First-principles data

When trigonal FOY is calculated with r2SCAN meta-GGA, the rms displacement at 298 K (Y, c) is 0.064 Å, the rms displacement at 298 K (Y, perpendicular to c) is 0.063 Å, the rms displacement at 298 K (O, c) is 0.076 Å, the rms displacement at 298 K (O, perpendicular to c) is 0.073 Å, the rms displacement at 298 K (F, c) is 0.085 Å and the rms displacement at 298 K (F, perpendicular to c) is 0.090 Å.

We ran r2SCAN meta-GGA on AlVO4 (P-1) and found that its rms displacement at 298 K (O, a) is 0.085 Å, its rms displacement at 298 K (O, b) is 0.087 Å and its rms displacement at 298 K (O, c) is 0.089 Å.

We ran r2SCAN meta-GGA on CaMg2S3 (P-3m1) and found that its rms displacement at 298 K (Ca, c) is 0.089 Å, its rms displacement at 298 K (Ca, perpendicular to c) is 0.083 Å, its rms displacement at 298 K (Mg, c) is 0.097 Å, its rms displacement at 298 K (Mg, perpendicular to c) is 0.100 Å, its rms displacement at 298 K (S, c) is 0.082 Å and its rms displacement at 298 K (S, perpendicular to c) is 0.083 Å.

We ran r2SCAN+rVV10 on FRhSe (C2/m) and found that its rms displacement at 298 K (Rh, a) is 0.103 Å, its rms displacement at 298 K (Rh, b) is 0.070 Å, its rms displacement at 298 K (Rh, c) is 0.072 Å, its rms displacement at 298 K (Se, a) is 0.100 Å, its rms displacement at 298 K (Se, b) is 0.078 Å and its rms displacement at 298 K (Se, c) is 0.087 Å.

When Pb2TeO5 (C2/c) is calculated with r2SCAN meta-GGA, the rms displacement at 298 K (O, a) is 0.113 Å, the rms displacement at 298 K (O, b) is 0.107 Å and the rms displacement at 298 K (O, c) is 0.099 Å.

We ran r2SCAN+rVV10 on CsErTe3Zn (Cmcm) and found that its rms displacement at 298 K (Zn, a) is 0.128 Å, its rms displacement at 298 K (Zn, b) is 0.146 Å, its rms displacement at 298 K (Zn, c) is 0.117 Å, its rms displacement at 298 K (Te, a) is 0.110 Å, its rms displacement at 298 K (Te, b) is 0.121 Å and its rms displacement at 298 K (Te, c) is 0.110 Å.

We ran r2SCAN meta-GGA on K2Mg(H2P2O7)2·2H2O (P-1) and found that its rms displacement at 298 K (K, a) is 0.171 Å, its rms displacement at 298 K (K, b) is 0.167 Å, its rms displacement at 298 K (K, c) is 0.159 Å, its rms displacement at 298 K (Mg, a) is 0.109 Å, its rms displacement at 298 K (Mg, b) is 0.110 Å and its rms displacement at 298 K (Mg, c) is 0.105 Å.

We ran r2SCAN+U on BiNiO6Ta (P42nm) and found that its rms displacement at 298 K (O, c) is 0.071 Å and its rms displacement at 298 K (O, perpendicular to c) is 0.083 Å.

We ran r2SCAN+rVV10 on As2SeTe2 (R-3m) and found that its rms displacement at 298 K (As, c) is 0.168 Å, its rms displacement at 298 K (As, perpendicular to c) is 0.135 Å, its rms displacement at 298 K (Te, c) is 0.106 Å, its rms displacement at 298 K (Te, perpendicular to c) is 0.104 Å, its rms displacement at 298 K (Se, c) is 0.135 Å and its rms displacement at 298 K (Se, perpendicular to c) is 0.110 Å.

When GaI3Li (P21/m) is calculated with r2SCAN+rVV10, the rms displacement at 298 K (Li, a) is 0.230 Å, the rms displacement at 298 K (Li, b) is 0.269 Å, the rms displacement at 298 K (Li, c) is 0.222 Å, the rms displacement at 298 K (Ga, a) is 0.142 Å, the rms displacement at 298 K (Ga, b) is 0.146 Å and the rms displacement at 298 K (Ga, c) is 0.133 Å.

We ran r2SCAN+U on AlCrO6Sn (P42nm) and found that its rms displacement at 298 K (Al, c) is 0.056 Å, its rms displacement at 298 K (Al, perpendicular to c) is 0.064 Å, its rms displacement at 298 K (Cr, c) is 0.051 Å, its rms displacement at 298 K (Cr, perpendicular to c) is 0.061 Å, its rms displacement at 298 K (Sn, c) is 0.051 Å and its rms displacement at 298 K (Sn, perpendicular to c) is 0.061 Å.

When AsInO4 (Pnma) is calculated with r2SCAN meta-GGA, the rms displacement at 298 K (In, a) is 0.084 Å, the rms displacement at 298 K (In, b) is 0.068 Å, the rms displacement at 298 K (In, c) is 0.091 Å, the rms displacement at 298 K (As, a) is 0.066 Å, the rms displacement at 298 K (As, b) is 0.074 Å and the rms displacement at 298 K (As, c) is 0.072 Å.

When K2(HCO3)F·H2O (P21/m) is calculated with r2SCAN meta-GGA, the rms displacement at 298 K (C, a) is 0.134 Å, the rms displacement at 298 K (C, b) is 0.162 Å, the rms displacement at 298 K (C, c) is 0.138 Å, the rms displacement at 298 K (O, a) is 0.145 Å, the rms displacement at 298 K (O, b) is 0.222 Å and the rms displacement at 298 K (O, c) is 0.150 Å.

We ran r2SCAN meta-GGA on O4PdSe (C2/c) and found that its rms displacement at 298 K (O, a) is 0.119 Å, its rms displacement at 298 K (O, b) is 0.166 Å and its rms displacement at 298 K (O, c) is 0.116 Å.

We ran r2SCAN+U on layered Li2MnO3 (C2/m) and found that its rms displacement at 298 K (Li, a) is 0.114 Å, its rms displacement at 298 K (Li, b) is 0.108 Å, its rms displacement at 298 K (Li, c) is 0.109 Å, its rms displacement at 298 K (Mn, a) is 0.052 Å, its rms displacement at 298 K (Mn, b) is 0.052 Å and its rms displacement at 298 K (Mn, c) is 0.056 Å.

When AlBaGaTe4 (P4/nbm) is calculated with r2SCAN+rVV10, the rms displacement at 298 K (Ba, c) is 0.152 Å, the rms displacement at 298 K (Ba, perpendicular to c) is 0.121 Å, the rms displacement at 298 K (Ga, c) is 0.103 Å, the rms displacement at 298 K (Ga, perpendicular to c) is 0.128 Å, the rms displacement at 298 K (Al, c) is 0.098 Å and the rms displacement at 298 K (Al, perpendicular to c) is 0.126 Å.

We ran r2SCAN+rVV10 on I4PbSr4 (C2/m) and found that its rms displacement at 298 K (I, a) is 0.157 Å, its rms displacement at 298 K (I, b) is 0.155 Å and its rms displacement at 298 K (I, c) is 0.155 Å.

When BeS2Zn (Pna21) is calculated with r2SCAN meta-GGA, the rms displacement at 298 K (Zn, a) is 0.093 Å, the rms displacement at 298 K (Zn, b) is 0.092 Å, the rms displacement at 298 K (Zn, c) is 0.092 Å, the rms displacement at 298 K (Be, a) is 0.090 Å, the rms displacement at 298 K (Be, b) is 0.090 Å and the rms displacement at 298 K (Be, c) is 0.090 Å.

When Al2Ba2CaP4 (C2/m) is calculated with r2SCAN+rVV10, the rms displacement at 298 K (Ba, a) is 0.102 Å, the rms displacement at 298 K (Ba, b) is 0.103 Å, the rms displacement at 298 K (Ba, c) is 0.104 Å, the rms displacement at 298 K (Ca, a) is 0.097 Å, the rms displacement at 298 K (Ca, b) is 0.088 Å and the rms displacement at 298 K (Ca, c) is 0.092 Å.

We ran r2SCAN+rVV10 on Cu2MoSe4 (P-42m) and found that its rms displacement at 298 K (Cu, c) is 0.149 Å, its rms displacement at 298 K (Cu, perpendicular to c) is 0.111 Å, its rms displacement at 298 K (Mo, c) is 0.115 Å, its rms displacement at 298 K (Mo, perpendicular to c) is 0.084 Å, its rms displacement at 298 K (Se, c) is 0.129 Å and its rms displacement at 298 K (Se, perpendicular to c) is 0.113 Å.

When Ca2Mo3O8 (P63mc) is calculated with r2SCAN+U, the rms displacement at 298 K (Ca, c) is 0.095 Å, the rms displacement at 298 K (Ca, perpendicular to c) is 0.085 Å, the rms displacement at 298 K (Mo, c) is 0.087 Å, the rms displacement at 298 K (Mo, perpendicular to c) is 0.066 Å, the rms displacement at 298 K (O, c) is 0.102 Å and the rms displacement at 298 K (O, perpendicular to c) is 0.084 Å.

When LiMnF4·H2O (Pnma) is calculated with r2SCAN+U, the rms displacement at 298 K (F, a) is 0.116 Å, the rms displacement at 298 K (F, b) is 0.110 Å and the rms displacement at 298 K (F, c) is 0.130 Å.

We ran r2SCAN meta-GGA on LiRhS4 (P21/c) and found that its rms displacement at 298 K (S, a) is 0.075 Å, its rms displacement at 298 K (S, b) is 0.077 Å and its rms displacement at 298 K (S, c) is 0.075 Å.

When CaGa2S2Se2 (Cccm) is calculated with r2SCAN meta-GGA, the rms displacement at 298 K (Se, a) is 0.096 Å, the rms displacement at 298 K (Se, b) is 0.100 Å, the rms displacement at 298 K (Se, c) is 0.119 Å, the rms displacement at 298 K (S, a) is 0.101 Å, the rms displacement at 298 K (S, b) is 0.130 Å and the rms displacement at 298 K (S, c) is 0.100 Å.